Calculated properties

At the r2SCAN+rVV10 level, C₁₀H₁₉Br₂N₃ (space group No. 4) shows a hole mass (along b) of 11 m_e and a hole mass (at 2° from c) of 26 m_e.